Computed values

Calculations on Ge replacing P in orthorhombic silicon phosphide (Wyckoff position 4a at (0, 0.0, 0.64), chemical potentials most favourable to the defect) with r2SCAN+rVV10 with HSE06 band edges yield a formation energy (charge +1, Fermi level at VBM) of 1.80 eV, a formation energy (charge 0, Fermi level at VBM) of 1.41 eV and a formation energy (charge -1, Fermi level at VBM) of 1.94 eV.

With r2SCAN+rVV10 with HSE06 band edges, we obtain for Ta on Mo's site in 2H-MoSe2 (P63/mmc) (in the growth that favours it most) (remark: The perfect crystal gains by a distortion that a defect or a carrier set off in another calculation, so it is probably unstable at 0 K, and these numbers are for the undistorted form) a formation energy (charge 0, Fermi level at VBM) of 0.40 eV and a formation energy (charge -1, Fermi level at VBM) of 0.49 eV.

With r2SCAN+rVV10 with HSE06 band edges, we obtain for As replacing Se in gamma-gallium(II) selenide (R3m) (Wyckoff position 3a at (0, 0, 0.48), chemical potentials most favourable to the defect) a formation energy (charge 0, Fermi level at VBM) of 1.30 eV and a formation energy (charge -1, Fermi level at VBM) of 1.36 eV.

Calculations on Sr on Ag's site in Ag2BeSnSe4 (I-42m) (in the growth that favours it most) with r2SCAN+rVV10 with HSE06 band edges (remark: further charges may be stable) yield a formation energy (charge +1, Fermi level at VBM) of 1.01 eV.

With r2SCAN with HSE06 band edges, we obtain for Si replacing Sb in orthorhombic Mg2InSbN4 (Pmn21) (atomic chemical potentials pinned by the products of host decomposition) a formation energy (charge +3, Fermi level at VBM) of 1.71 eV, a formation energy (charge +2, Fermi level at VBM) of 1.59 eV, a formation energy (charge 0, Fermi level at VBM) of 1.88 eV and a formation energy (charge -1, Fermi level at VBM) of 2.93 eV.

With r2SCAN with HSE06 band edges, we obtain for a Be self-interstitial in chalcopyrite BeSiAs2 (at the chemical potential limit most favorable to the defect) a formation energy (charge +2, Fermi level at VBM) of 1.28 eV, a formation energy (charge +1, Fermi level at VBM) of 1.96 eV, a formation energy (charge 0, Fermi level at VBM) of 3.10 eV, a formation energy (charge -1, Fermi level at VBM) of 5.07 eV and a formation energy (charge -2, Fermi level at VBM) of 7.28 eV.

With r2SCAN+rVV10 with HSE06 band edges, we obtain for a vacancy on the Cs sublattice in cubic Cs2GeCl6 (cesium hexachlorogermanate) (Fm-3m) (at the chemical potential limit most favorable to the defect) a formation energy (charge +1, Fermi level at VBM) of 1.57 eV, a formation energy (charge 0, Fermi level at VBM) of 2.09 eV and a formation energy (charge -1, Fermi level at VBM) of 3.66 eV.

With r2SCAN with HSE06 band edges, we obtain for interstitial Rh in delafossite CuRhO2 (R-3m) (in the growth that favours it most) a formation energy (charge +2, Fermi level at VBM) of 1.98 eV, a formation energy (charge +1, Fermi level at VBM) of 2.47 eV and a formation energy (charge 0, Fermi level at VBM) of 3.58 eV.

Calculations on a S-on-O antisite in cubic ZrOS (zirconium oxysulfide) (P213) (at the chemical potential limit most favorable to the defect) with r2SCAN with HSE06 band edges (remark: further charges may be stable) yield a formation energy (charge +1, Fermi level at VBM) of 0.74 eV, a formation energy (charge 0, Fermi level at VBM) of 1.59 eV and a formation energy (charge -1, Fermi level at VBM) of 5.18 eV.

With r2SCAN with HSE06 band edges, we obtain for Ge replacing B in triclinic Cd2B2O5 (cadmium pyroborate) (P-1) (most favourable growth environment for this defect, position 2i, (x, y, z) = (0.33, 0.33, 0.66)) a formation energy (charge 0, Fermi level at VBM) of 2.14 eV and a formation energy (charge -1, Fermi level at VBM) of 4.99 eV.

With r2SCAN+rVV10 with HSE06 band edges, we obtain for a vacancy on the O sublattice in monoclinic SbPO4 (antimony(III) phosphate) (P21/m) (4f position, fractional coordinates 0.18, 0.57, 0.23, optimal growth conditions for forming this defect) (remark: further charges may be stable) a formation energy (charge +2, Fermi level at VBM) of -3.12 eV, a formation energy (charge +1, Fermi level at VBM) of -0.34 eV and a formation energy (charge 0, Fermi level at VBM) of 1.42 eV.

Calculations on Sr replacing Ag in tetragonal AgCu2SbS4 (I-42m) (at the chemical potential limit most favorable to the defect) with r2SCAN with HSE06 band edges yield a formation energy (charge +1, Fermi level at VBM) of 1.11 eV and a formation energy (charge 0, Fermi level at VBM) of 1.81 eV.

With r2SCAN with HSE06 band edges, we obtain for an Ag-on-Cu antisite in triclinic Ag3Cu3P2S8 (P1) (Wyckoff position 1a at (0.49, 0.84, 0.25), chemical potentials most favourable to the defect) a formation energy (charge 0, Fermi level at VBM) of 0.03 eV and a formation energy (charge -2, Fermi level at VBM) of 4.85 eV.

With r2SCAN with HSE06 band edges, we obtain for Al replacing Mg in monoclinic Mg2NbN3 (C2/c) (at the chemical potential limit most favorable to the defect) (remark: further charges may be stable) a formation energy (charge +1, Fermi level at VBM) of -0.92 eV and a formation energy (charge 0, Fermi level at VBM) of 1.37 eV.

Calculations on Si vacancy in BaSiO3 (R-3m) (site 6c at 0 0 0.38, in the growth that favours it most) with r2SCAN with HSE06 band edges yield a formation energy (charge -4, Fermi level at VBM) of 8.02 eV.

Calculations on Mo on Ti's site in Pb2ZrTiO6 (R3m) (in the growth that favours it most) with r2SCAN with HSE06 band edges yield a formation energy (charge +2, Fermi level at VBM) of -4.05 eV, a formation energy (charge +1, Fermi level at VBM) of -1.69 eV, a formation energy (charge 0, Fermi level at VBM) of 0.94 eV, a formation energy (charge -1, Fermi level at VBM) of 3.75 eV and a formation energy (charge -4, Fermi level at VBM) of 16.39 eV.

Calculations on Co on Zn's site in ZnMo2O7 (P21) (in the growth that favours it most) with r2SCAN with HSE06 band edges yield a formation energy (charge +3, Fermi level at VBM) of -2.53 eV, a formation energy (charge +2, Fermi level at VBM) of -2.48 eV, a formation energy (charge +1, Fermi level at VBM) of -1.80 eV and a formation energy (charge -1, Fermi level at VBM) of 4.25 eV.

With r2SCAN with HSE06 band edges, we obtain for Al on Zn's site in Cu2ZnGeSe2S2 (Pmn21) (in the growth that favours it most) (remark: further charges may be stable) a formation energy (charge +1, Fermi level at VBM) of 0.02 eV.

Calculations on Mg replacing Tb in orthorhombic Sr2TbAlSe5 (Cmc21) (at the chemical potential limit most favorable to the defect) with r2SCAN+rVV10 with HSE06 band edges yield a formation energy (charge +1, Fermi level at VBM) of 0.85 eV, a formation energy (charge 0, Fermi level at VBM) of 0.97 eV and a formation energy (charge -1, Fermi level at VBM) of 1.44 eV.

With r2SCAN+rVV10 with HSE06 band edges, we obtain for a vacancy on the Sb sublattice in rhombohedral Sb2Te2S (R-3m) (at the chemical potential limit most favorable to the defect) a formation energy (charge +1, Fermi level at VBM) of 1.00 eV, a formation energy (charge 0, Fermi level at VBM) of 0.79 eV, a formation energy (charge -1, Fermi level at VBM) of 0.79 eV, a formation energy (charge -2, Fermi level at VBM) of 0.79 eV and a formation energy (charge -3, Fermi level at VBM) of 0.80 eV.

Calculations on Ni replacing Zr in rhombohedral MgZrN2 (R-3m) (at the chemical potential limit most favorable to the defect) with r2SCAN with HSE06 band edges (remark: further charges may be stable) yield a formation energy (charge 0, Fermi level at VBM) of 3.58 eV, a formation energy (charge -1, Fermi level at VBM) of 4.49 eV, a formation energy (charge -2, Fermi level at VBM) of 5.44 eV and a formation energy (charge -3, Fermi level at VBM) of 8.46 eV.

With r2SCAN with HSE06 band edges, we obtain for Mg on Ca's site in CaMgGe (Pnma) (in the growth that favours it most) a formation energy (charge 0, Fermi level at VBM) of 0.31 eV.

Calculations on a vacancy on the Ge sublattice in tetragonal CdZnGe2P4 (I-4) (2d position, fractional coordinates 0, 0.5, 0.75, optimal growth conditions for forming this defect) with r2SCAN with HSE06 band edges yield a formation energy (charge +2, Fermi level at VBM) of 1.18 eV, a formation energy (charge +1, Fermi level at VBM) of 1.48 eV, a formation energy (charge 0, Fermi level at VBM) of 1.72 eV, a formation energy (charge -1, Fermi level at VBM) of 3.36 eV, a formation energy (charge -2, Fermi level at VBM) of 4.95 eV and a formation energy (charge -4, Fermi level at VBM) of 8.56 eV.

Calculations on a vacancy on the Hg sublattice in orthorhombic HgP2 (Pna21) (at the chemical potential limit most favorable to the defect) with r2SCAN with HSE06 band edges (remark: further charges may be stable) yield a formation energy (charge +2, Fermi level at VBM) of 2.85 eV, a formation energy (charge 0, Fermi level at VBM) of 2.50 eV, a formation energy (charge -1, Fermi level at VBM) of 2.62 eV and a formation energy (charge -2, Fermi level at VBM) of 2.85 eV.